Formula	Functional	Remark	Result
bilayer SiP	r2SCAN+rVV10	this method failed a lab check: normal stiffness	normal stiffness 37.5 GPa/nm
double-layer CoTe	r2SCAN+rVV10	-	normal stiffness 42.9 GPa/nm; shear stiffness 29.1 GPa/nm; gap between the layers' outermost nuclei 3.10 Å
double-layer LuTe3	r2SCAN+rVV10	-	normal stiffness 54.7 GPa/nm; shear stiffness 14.3 GPa/nm; gap between the layers' outermost nuclei 3.732 Å
bilayer MnBi2Te4	r2SCAN+rVV10	-	normal stiffness 30.5 GPa/nm; shear stiffness 14.8 GPa/nm; gap between the layers' outermost nuclei 3.07 Å
bilayer YPS4	r2SCAN+rVV10	-	normal stiffness 36.2 GPa/nm; shear stiffness 14.4 GPa/nm; gap between the layers' outermost nuclei 1.67 Å